CaGe3Se4 (R3m)
functional: r2SCAN+rVV10
volume of the unit cell (hexagonal axes): 579.8 Å³
number of formula units Z: 3

TiMo2ReS8 (Imm2)
functional: vdW-DF-C09
unit cell volume (24 atoms): 416.5 Å³
volume per atom: 17.35 Å³

Sn4C3Ge (Amm2)
functional: r2SCAN meta-GGA
unit cell volume (Z = 2): 304.2 Å³

triclinic LuZn2SbSO5 (P1)
functional: DFT (PBEsol)
volume of the conventional unit cell: 129.5 Å³
number of atoms in the cell: 10

tetragonal LaAgIn2Al (I-4m2)
functional: PET-OMat-S (machine-learned potential)
unit cell volume (10 atoms): 246.7 Å³
volume per atom: 24.67 Å³

cubic Cs2SrCaCl6 (Fm-3m)
functional: PET-MAD-S 1.6 (machine-learned potential)
conventional cell volume: 1355 Å³
number of formula units Z: 4

Ga2AlN3 (P3m1)
functional: PET-OMAD-S (machine-learned potential)
unit cell volume (Z = 1): 66.51 Å³

KOsCl6 (I-4)
functional: r2SCAN meta-GGA
cell volume V: 472.5 Å³
number of formula units Z: 2

orthorhombic CaMnO3 (Cmcm)
functional: DFT (PBEsol)
cell volume: 320.8 Å³
number of atoms in the cell: 20

hexagonal Mg2PdAl (P63/mmc)
functional: r2SCAN meta-GGA
volume of the conventional unit cell (8 atoms): 144.1 Å³
volume per atom: 18.01 Å³

tetragonal Nb2CuCo (P4/mmm)
functional: MACE-MPA-0 (machine-learned potential)
unit cell volume (Z = 1): 59.11 Å³

Ge (P43212)
functional: MACE-MPA-0 (machine-learned potential)
unit cell volume: 263.5 Å³
number of atoms in the cell: 12